{"formula": "cubic GeMnRuV", "sg": "F4̄3m", "xc": "DFT (r2SCAN)", "average V Bader charge [e]": 1.07, "average Mn Bader charge [e]": -0.01, "average Ru Bader charge [e]": -0.94, "average Ge Bader charge [e]": -0.12}
{"formula": "monoclinic CN₂Zr₈", "sg": "C2/m", "xc": "DFT (r2SCAN)", "plasma frequency [eV]": 2.13, "rms electron group velocity at EF [×10⁵ m/s]": 2.74, "ρ0 × λ [×10⁻¹⁶ Ω m²]": 32.0, "minimum plasma frequency [eV]": 2.05, "largest principal value of ωp [eV]": 2.26, "figure of merit ρλ along the optimal transport axis [×10⁻¹⁶ Ω m²]": 28.9}